Compound & Symmetry & Functional & Hole mass within layers [m_e] & Hole density of states mass [m_e] & Effective density of valence states at 300 K [per cm³] & Distance to the next valence band of its spin [eV] & Distance to the valence top of the other spin [eV] \\
\hline
RbRe$_{2}$O$_{2}$F$_{9}$ & P2/c, #13 & r2SCAN+rVV10 & 16 & 14 & 1.3e+21 & 0.02 & 0.02 \\